Calculated properties

Within HSE06 hybrid DFT, TiSiO4 (titanium orthosilicate) (space group I4_1/a) is found to have a computed band-gap energy of 4.24 eV. Within r2SCAN meta-GGA, V6SiAs (space group Pm-3) (remark: metallic, and in good metals electrons carry most of the heat) is found to have an electronic heat conductivity λe at room temperature by the Wiedemann–Franz–Lorenz law of 7.2 W m⁻¹ K⁻¹, a K/μ of 2.14, a vl of 7.15 km s⁻¹, a transverse sound velocity of 3.84 km s⁻¹, an average acoustic velocity of 4.29 km s⁻¹, a characteristic Debye temperature Θ of 544 K and a glass limit of κ_lat of 1.5 W m⁻¹ K⁻¹. a-Si–B–H (77 at.% Si, 18 at.% B and 5 at.% H, mass density 2.435 g cm⁻³) was studied in r2SCAN+rVV10 (remark: a learned potential made the glass), where its isotropic pressure equals 1.8 GPa. Within r2SCAN meta-GGA, Zr2Si (dizirconium silicide) (space group P-62m) is found to have an E_f of -0.77 eV per atom. In experiments on Zr2Si (tetragonal, I4/mcm), the formation enthalpy is -208.5 kJ/mol. Within r2SCAN+U, MnF3 (manganese(III) fluoride) (space group Pm-3m) is found to have an avg. Bader charge (Mn) of 2.08 e and an avg. Bader charge (F) of -0.69 e. Li6RbSbO6 (space group R-3m) was studied in r2SCAN meta-GGA, where its G equals 62 GPa and its Young's modulus (Y) equals 154 GPa. BiHf4SbP2 (space group P-6m2) was studied in r2SCAN meta-GGA, where its maximum ρλ over the transport axes equals 63.1 ×10⁻¹⁶ Ω m². Within PBEsol+DMFT at 600 K, paramagnetic, Ta11CrN12 (space group P-62m) is found to have a m*/m_band (DMFT) of 1.77, a γ_DMFT per f.u. of 51.6 mJ/(mol K²), an instantaneous on-site magnetic moment m_inst (DMFT) of 2.44 μB, a DMFT persistent local moment of 1.56 μB and a computed paramagnetic-phase band gap from dynamical mean-field theory of 0.0 eV. Within r2SCAN+rVV10, NaAg5Br8 (space group I-4) is found to have a 4d-projected local density of states at the Fermi level per eV per silver atom of 0.65 and a 4p-projected local density of states at the Fermi level per eV per bromine atom of 0.80. Within SevenNet-0 (machine-learned potential), RhZr3Hf2 (space group R-3m) is found to have an atomic volume of 21.5 Å^3/atom. Within r2SCAN meta-GGA, Ag4Sc5La (space group P4/mmm) is found to have a maximum ρλ over the transport axes of 26.9 ×10⁻¹⁶ Ω m². Within r2SCAN meta-GGA, Ga4CuCo5 (space group P4/mmm) is found to have an atomic volume of 11.7 Å^3/atom. beta-Al2TiO5 (space group Cmcm) was studied in r2SCAN meta-GGA, where its mean linear CTE at room temperature equals 6.9 ppm/°C, its fully quasi-harmonic thermal expansion coefficient at room temperature equals 7.5 ppm/°C, its Gruneisen constant at room temperature equals 1.46, its thermal pressure coefficient γV at room temperature equals 4.0 MPa/K, its relative volume increase due to zero-point motion equals 0.88 % of volume and its average atomic volume at room temperature equals 10.27 Å^3/atom. In experiments on it, the linear thermal expansion coefficient is 9.7 10⁻⁶/K (average). Pm-3m Ti3AlN(110) on R-3m BaTiF6(01-12) was studied in r2SCAN+rVV10, where its shortest interfacial contact distance equals 2.04 Å and its interface dipole (ID) equals -0.673 eV. A H_i center in Tl2GeSe3 (space group P-1) (under the most favorable growth conditions for the defect) was studied in r2SCAN+rVV10 with HSE06 band edges, where its formation energy ΔEf with the Fermi level at the center of the bandgap equals 1.36 eV. CoRb2O3 (space group Cmce) was studied in r2SCAN+U, where its avg. Bader charge (Rb) equals 0.85 e, its avg. Bader charge (Co) equals 1.67 e and its avg. Bader charge (O) equals -1.13 e. Within HSE06 hybrid DFT, Mg on In's site next to Sn on In's site in bixbyite In2O3 (space group Ia-3) is found to have an ε(+/0) − Ev of 0.52 eV and a donor ionization energy (+/0) of 2.08 eV. Within r2SCAN+D3(BJ), AgAsCO (space group P21/m) is found to have an atomic volume of 20.4 Å^3/atom. Within r2SCAN+U, W2AlNiO8 (space group P1) is found to have a Bader volume averaged over Ni sites of 8.6 Å^3, a Bader volume averaged over Al sites of 3.3 Å^3, a Bader volume averaged over W sites of 9.2 Å^3 and a Bader volume averaged over O sites of 11.7 Å^3. Within r2SCAN+U, CoMgF6 (space group R-3) is found to have a hull distance of 0.0 meV atom⁻¹ and a crystal density of 3.66 g cm⁻³. CaSr3Br6Cl2 (space group C2/m) was studied in r2SCAN+rVV10, where its electric field gradient (EFG) Vzz at calcium nuclei equals 0.63 ×10²¹ V/m², its electric field gradient asymmetry η at the calcium nucleus equals 0.20, its unsigned quadrupole coupling constant (QCC) of Ca equals 0.617 MHz, its highest Ca NQR frequency equals 0.132 MHz, its electric field gradient (EFG) Vzz at chlorine nuclei equals -3.59 ×10²¹ V/m² and its electric field gradient asymmetry η at the chlorine nucleus equals 0.61. Pb4Zr3TiO12 (space group P1) was studied in r2SCAN meta-GGA, where its Bader volume averaged over Pb sites equals 20.8 Å^3, its Bader volume averaged over Zr sites equals 10.1 Å^3, its Bader volume averaged over Ti sites equals 7.1 Å^3 and its Bader volume averaged over O sites equals 13.4 Å^3. TlTe (space group Fm-3m) was studied in G0W0@r2SCAN, where its hot-electron inelastic mean free path at 5 eV calculated with G0W0 equals 2.6 nm. The (110) surface of MnIr5Al4 (space group P4/mmm) (ending in MnIr5Al4 over MnIr5Al4) was studied in r2SCAN meta-GGA, where its work function equals 5.04 eV. Ti3Am2O8 (space group C2/m) was studied in HSE06 hybrid DFT, where its largest sphere-integrated Am moment magnitude equals 5.85 μB and its largest sphere-integrated Ti moment magnitude equals 0.20 μB. TlHg2WF6 (space group Immm) was studied in GGA-PBEsol, where its atomic volume equals 22.0 Å^3/atom. KNa2CoO4 (space group I-42m) was studied in HSE06 hybrid DFT, where its largest sphere-integrated Co moment magnitude equals 2.46 μB and its largest sphere-integrated O moment magnitude equals 0.28 μB. BiHf2N (space group R3m) was studied in GGA-PBEsol, where its atomic volume equals 17.1 Å^3/atom. CuZnV3 (space group I4mm) was studied in DFT-LDA, where its E_f equals 0.00 eV per atom. Cs2Au3Tl (space group Pmma) was studied in r2SCAN meta-GGA, where its ε2^inter(0.5 eV) equals 18, its ε2^inter(0.75 eV) equals 16, its ε2^inter(1 eV) equals 16, its ε2^inter(1.25 eV) equals 15, its ε2^inter(1.5 eV) equals 17 and its ε2^inter(2 eV) equals 17. In3AsSe2S (space group Pmn2_1) was studied in r2SCAN+rVV10 shifted to the HSE06 gap, where its computed onset–gap separation (E_onset − E_gap) equals 0.43 eV, its threshold energy for direct absorption of 10 per micrometer equals 2.81 eV, its direct optical absorption coefficient α at λ = 589 nm equals 5.2 per μm and its ideal solar conversion efficiency of a 0.5 micron thick PV cell without phonon-assisted absorption equals 21.8 %. AlScZn3O6 (space group R3m) (calculated at 300 K) was studied in r2SCAN meta-GGA, where its κ-weighted median phonon group velocity for transport along the most conductive direction equals 2.3 km s⁻¹ and its τ_median of heat carriers along the axis of largest κ equals 18 ps.